Within r2SCAN+rVV10, C21H16O3 (P21) is found to have a mean Bader basin volume V_Bader of C of 9.8 Å^3, a mean Bader basin volume V_Bader of H of 6.2 Å^3 and a mean Bader basin volume V_Bader of O of 16.6 Å^3. tetragonal YPt₆Al intermetallic (P4/mmm) was studied in r2SCAN, where its mean Bader basin volume V_Bader of Y equals 12.0 Å^3, its mean Bader basin volume V_Bader of Pt equals 18.4 Å^3 and its mean Bader basin volume V_Bader of Al equals 5.4 Å^3. Within r2SCAN, orthorhombic niobium germanide (NbGe) (P2₁2₁2₁) is found to have a mean Bader basin volume V_Bader of Nb of 15.6 Å^3 and a mean Bader basin volume V_Bader of Ge of 18.2 Å^3. tetragonal rubidium cerium telluride (RbCeTe₄) (P4/nbm) was studied in r2SCAN+rVV10, where its mean Bader basin volume V_Bader of Rb equals 29.9 Å^3, its mean Bader basin volume V_Bader of Ce equals 22.1 Å^3 and its mean Bader basin volume V_Bader of Te equals 41.9 Å^3. Within r2SCAN+rVV10, orthorhombic Ag₃SbF₈ (C222) is found to have a mean Bader basin volume V_Bader of Ag of 22.2 Å^3, a mean Bader basin volume V_Bader of Sb of 8.1 Å^3 and a mean Bader basin volume V_Bader of F of 15.1 Å^3. Within r2SCAN, monoclinic bismuth palladium gold oxide (Bi₂PdAuO₆) (P2₁/c) is found to have a mean Bader basin volume V_Bader of Bi of 18.9 Å^3, a mean Bader basin volume V_Bader of Pd of 12.7 Å^3, a mean Bader basin volume V_Bader of Au of 17.9 Å^3 and a mean Bader basin volume V_Bader of O of 12.5 Å^3. Within r2SCAN, monoclinic CuInSn₄ intermetallic (C2/c) is found to have a mean Bader basin volume V_Bader of Cu of 14.5 Å^3, a mean Bader basin volume V_Bader of In of 25.9 Å^3 and a mean Bader basin volume V_Bader of Sn of 27.1 Å^3. Within r2SCAN, SrPdAgAs2 (P4/nmm) is found to have a mean Bader basin volume V_Bader of Sr of 18.8 Å^3, a mean Bader basin volume V_Bader of Pd of 19.9 Å^3, a mean Bader basin volume V_Bader of Ag of 20.8 Å^3 and a mean Bader basin volume V_Bader of As of 22.9 Å^3. Within r2SCAN+rVV10, triclinic C₁₀H₁₄B₂CdCl₄N₂O₄ (P1̄) is found to have a mean Bader basin volume V_Bader of Cl of 30.1 Å^3. tetragonal Ti₁₂Zn₃Ga intermetallic (P4/mmm) was studied in r2SCAN, where its mean Bader basin volume V_Bader of Ti equals 14.2 Å^3, its mean Bader basin volume V_Bader of Zn equals 21.6 Å^3 and its mean Bader basin volume V_Bader of Ga equals 22.9 Å^3. orthorhombic calcium cobalt palladium oxide (Ca₂CoPdO₅) (Cmc2₁) was studied in r2SCAN+U, where its mean Bader basin volume V_Bader of Ca equals 11.2 Å^3, its mean Bader basin volume V_Bader of Co equals 9.9 Å^3, its mean Bader basin volume V_Bader of Pd equals 11.5 Å^3 and its mean Bader basin volume V_Bader of O equals 12.1 Å^3. cubic MnRuRhAl intermetallic (F4̄3m) was studied in r2SCAN, where its mean Bader basin volume V_Bader of Mn equals 9.8 Å^3, its mean Bader basin volume V_Bader of Ru equals 19.2 Å^3, its mean Bader basin volume V_Bader of Rh equals 19.0 Å^3 and its mean Bader basin volume V_Bader of Al equals 5.5 Å^3. trigonal yttrium indium molybdenum oxide (YInMo₂O₈) (P3̄m1) was studied in r2SCAN+U, where its mean Bader basin volume V_Bader of Y equals 12.7 Å^3, its mean Bader basin volume V_Bader of In equals 27.6 Å^3, its mean Bader basin volume V_Bader of Mo equals 11.3 Å^3 and its mean Bader basin volume V_Bader of O equals 19.3 Å^3. orthorhombic Sc₄CoRh₃ intermetallic (Pmmm) was studied in r2SCAN, where its mean Bader basin volume V_Bader of Sc equals 10.3 Å^3, its mean Bader basin volume V_Bader of Co equals 19.7 Å^3 and its mean Bader basin volume V_Bader of Rh equals 23.3 Å^3. Within r2SCAN+rVV10, monoclinic BiAs₃S₆ (P2₁/m) is found to have a mean Bader basin volume V_Bader of Bi of 21.3 Å^3, a mean Bader basin volume V_Bader of As of 17.2 Å^3 and a mean Bader basin volume V_Bader of S of 25.7 Å^3. tetragonal Cs₂GeI₂Br₄ (I4/mmm) was studied in r2SCAN+rVV10, where its mean Bader basin volume V_Bader of Cs equals 37.5 Å^3, its mean Bader basin volume V_Bader of Ge equals 12.4 Å^3, its mean Bader basin volume V_Bader of I equals 45.1 Å^3 and its mean Bader basin volume V_Bader of Br equals 36.8 Å^3.